Simulation summary

Q: What does DFT-PBEsol give for FeCo7 [No. 65]?
A: The total magnetic moment is 13.70 μB per formula unit.

Q: What does r2SCAN+U give for NbV2O7 [No. 205]?
A: The total magnetic moment is 1.0 μB per formula unit.

Task: estimate the SCAN result for W5Si3-type Cr5Si3 (remark: in its own antiferromagnetic order).
Answer: total magnetic moment 0.00 μB per formula unit

Task: estimate the DFT-r2SCAN result for ZrNbN2 [No. 166].
Answer: total magnetic moment 0.00 μB per formula unit

Q: What does DFT-r2SCAN give for ZrNiPtZn [No. 119]?
A: The total magnetic moment is 0.00 μB per formula unit.

Task: estimate the PBE+U result for BaSrCoO3 [No. 15].
Answer: total magnetic moment 0.00 μB per formula unit

Q: What does r2SCAN+rVV10 give for RuAl15Bi8As8 [No. 5]?
A: The total magnetic moment is 0.00 μB per formula unit.

Q: What does DFT-PBEsol give for TiMo3C2N2 [No. 156]?
A: The total magnetic moment is 0.48 μB per formula unit.

Q: What does r2SCAN+rVV10 give for Cd3In2Te6 [Cm]?
A: The total magnetic moment is 0.00 μB per formula unit.

Task: estimate the r2SCAN+rVV10 result for La2GaN3 [C2/c].
Answer: total magnetic moment 0.00 μB per formula unit

Q: What does AM05 give for RuCo2Ni2 [No. 12] (remark: another spin order may be lower)?
A: The total magnetic moment is 3.86 μB per formula unit.

Task: estimate the HSEsol result for TiCr3N4 [No. 221] (remark: not the ground state).
Answer: total magnetic moment 8.22 μB per formula unit

Q: What does DFT-r2SCAN give for HfTi2Sn3B2O9N2 [P3]?
A: The total magnetic moment is 0.00 μB per formula unit.

Task: estimate the r2SCAN+rVV10 result for CaZr3S6 [No. 12].
Answer: total magnetic moment 0.00 μB per formula unit

Task: estimate the DFT-r2SCAN result for Ni9Pd4SiTe25 [P3].
Answer: total magnetic moment 0.00 μB per formula unit

Q: What does HSE12s give for scheelite holmium orthovanadate (remark: other calculations of this phase find no net moment)?
A: The total magnetic moment is 4.00 μB per formula unit.

Q: What does r2SCAN+rVV10 give for CaLa2Pt2 [No. 59]?
A: The total magnetic moment is 0.00 μB per formula unit.

Q: What does HSE12s give for Fe2PtPdNi2 [P4/mmm] (remark: doubtful: the run may have ended in a false, metastable or unconverged electronic or spin state; another spin order may be lower)?
A: The total magnetic moment is 9.20 μB per formula unit.

Q: What does r2SCAN+U give for Ti8O13 [R-3]?
A: The total magnetic moment is 0.00 μB per formula unit.

Q: What does DFT-r2SCAN give for SrRh [No. 141] (remark: the magnetic order is undecided)?
A: The total magnetic moment is 0.25 μB per formula unit.

Q: What does DFT-r2SCAN give for GaRhI6 [Fdd2]?
A: The total magnetic moment is 0.00 μB per formula unit.

Task: estimate the DFT-r2SCAN result for Mn3Al2B2 [No. 65] (remark: other calculations of this phase find no net moment).
Answer: total magnetic moment 8.11 μB per formula unit

Task: estimate the optPBE-vdW result for Zr2TiCo6P6 [Fmmm] (remark: another spin order may be lower).
Answer: total magnetic moment 3.11 μB per formula unit

Task: estimate the r2SCAN+U result for InV3O8 [No. 5].
Answer: total magnetic moment 0.00 μB per formula unit

Task: estimate the DFT-r2SCAN result for Li4Cr3O8 [No. 22].
Answer: total magnetic moment 6.0 μB per formula unit

Q: What does DFT-r2SCAN give for K2Sb4O11 [No. 167]?
A: The total magnetic moment is 0.00 μB per formula unit.

Q: What does r2SCAN+U give for CsMn2F6 [No. 47]?
A: The total magnetic moment is 0.00 μB per formula unit.

Q: What does DFT-r2SCAN give for Sr2HgS3 [No. 5]?
A: The total magnetic moment is 0.00 μB per formula unit.

Task: estimate the r2SCAN+U result for YFeW2O8 [No. 2].
Answer: total magnetic moment 0.00 μB per formula unit

Q: What does r2SCAN+rVV10 give for ZnGeSiO5 [No. 15]?
A: The total magnetic moment is 0.00 μB per formula unit.

Q: What does DFT-HSE06 give for jacobsite (manganese ferrite)?
A: The total magnetic moment is 5.00 μB per formula unit.

Q: What does DFT-r2SCAN give for Pd8InAl2 [No. 12]?
A: The total magnetic moment is 0.00 μB per formula unit.